DFT (r2SCAN) run on Sc₄Ta₂C₅ (space group No. 12) finished: ΔEf = -0.74 eV/atom
DFT (r2SCAN) run on HfTaMo (space group No. 38) finished: ΔEf = -0.09 eV/atom